{"formula": "Au5Ag4Zn4", "sg": "P-1", "case": "neutral Zn vacancy defect (v(Zn)), supercell size: 26 atoms, reference: pure elements", "xc": "MACE-MPA-0 (machine-learned potential)", "E_form [eV]": 0.78}